Calculations on ZrAg₂TeO₆ (R3̄) (element: Zr) with r2SCAN, harmonic yield a ratio of upper to lower edge energy of the lowest-energy phonon gap with the r2SCAN meta-GGA (taken as 1 if gapless) of 1.05, an E_ZPE (r2SCAN) of 58.2 meV per atom, a vibrational contribution to the entropy at 298 K using the r²SCAN functional of 240 J/(mol K), a mean vibration frequency of zirconium atoms with the r²SCAN meta-GGA of 209 cm^-1, a mean force constant of Zr (r2SCAN) of 283 N/m and a single-axis r.m.s. atomic displacement √⟨u²⟩ of Zr at T = 0 K (r2SCAN meta-GGA) of 0.0326 Å. With r2SCAN+rVV10, harmonic, at constant volume, we obtain for SnPtSi (R3̄m) a harmonic heat capacity CV at 298 K (r2SCAN) of 69.3 J/(mol K).